Q: What does r²SCAN+rVV10 give for NH5VO6P (space group Pca21)?
A: The m*h,∥c is 2.6 m_e, the hole eff. mass (a direction) is 7.5 m_e and the mh* along b is 31 m_e.

Task: estimate the HSE12s result for a neutral germanium vacancy in ZnSr2GeN (space group P-1) (calculated in a cell of 30 atoms).
Answer: mean density of states in a window of roughly ±0.4 eV centred on EF 0.107 states/eV per atom

Q: What does r2SCAN give for La5Au2Si2 (lanthanum gold silicide) (space group Cmce)?
A: The ρλ along the worst axis is 37.6 ×10⁻¹⁶ Ω m².

Task: estimate the r2SCAN result for Gd3WB7 (gadolinium tungsten boride) (space group Cmcm).
Answer: bulk elastic modulus 168 GPa

Q: What does HSE06 give for HfCr3Al2C2 (hafnium chromium aluminum carbide) (space group P3m1)?
A: The elastic modulus C33 is 318.7 GPa, the elastic modulus C44 is 160.3 GPa, the ν_VRH is 0.205, the polycrystalline longitudinal sound velocity is 7.264 km/s, the aggregate shear-wave velocity VS is 4.426 km/s and the Debye characteristic temperature from elastic data is 635.7 K.

Q: What does r²SCAN + SOC give for free holes in Ag5PO4Se (space group P4/nmm) (remark: The undoped crystal's own electrons and holes change the coefficient by 10 μV/K or more up to 10¹⁸ per cm³ at 600 K and up to 10¹⁹ at 900 K, and the second set's often at heavier doping and lower temperature too. Those values hang on the gap, and on giving electrons and holes the same relaxation time. r2SCAN usually makes a gap too narrow. HSE06 gives these bands a gap of 1.34 eV)?
A: The thermoelectric power (TEP) at 900 K with doping of 1e+18 per cubic centimetre is 17 uV/K, the thermoelectric power (TEP) at 900 K with doping of 1e+19 per cubic centimetre is 440 uV/K, the thermoelectric power (TEP) at 900 K with doping of 1e+20 per cubic centimetre is 325 uV/K and the thermoelectric power (TEP) at 900 K with doping of 1e+21 per cubic centimetre is 142 uV/K.

Task: estimate the r2SCAN result for C14 Fe2Zr.
Answer: net magnetization 1.22 μ_B/atom
When Fe2Zr (C15, Fd-3m) is measured, the saturation moment per atom is 1.07 μB.

Task: estimate the HSE06 + SOC result for free holes in NaLiS (sodium lithium sulfide) (space group P4/nmm).
Answer: (PF/τ)_max (300 K) 26 ×10¹⁰ W/(m K² s), (PF/τ)_max (600 K) 57 ×10¹⁰ W/(m K² s) and (PF/τ)_max (900 K) 79 ×10¹⁰ W/(m K² s)

Task: estimate the r²SCAN shifted to the HSE06 gap result for zinc thioaluminate (ZnAl2S4) (space group Pm).
Answer: b-axis refractive index at 589 nm 2.23, refractive index (589 nm, nearly ⊥ ab plane) 2.28 and 589 nm refractive index along an indicatrix axis inclined at 5° to a 2.31

Task: estimate the r2SCAN result for Sc12AgAl3 (space group P4/mmm).
Answer: net magnetization 0.42 μ_B/atom

Task: estimate the r2SCAN result for Hf2VNi (space group P4/mmm).
Answer: magnitude of the V spin magnetic moment with spin-orbit coupling 2.17 μ_B

Q: What does r²SCAN+rVV10 give for Ca2Y2HfSi3O13 (space group P-1)?
A: The bulk elastic modulus is 113 GPa.